Computed values

1. cubic hafnia: BLYP unit cell volume (12 atoms) 135.8 Å³
2. Ba-Mg-Ag compound BaMg4Ag4 (I4/m, no. 87): r2SCAN meta-GGA unit cell volume 450.5 Å³, number of formula units Z 2, volume per atom 25.03 Å³
3. GeIn2Sb2Te7 (P3m1): rev-vdW-DF2 unit cell volume (12 atoms) 372.1 Å³
4. HfZrC2 (R-3m): r2SCAN meta-GGA unit cell volume (hexagonal axes, 12 atoms) 153.1 Å³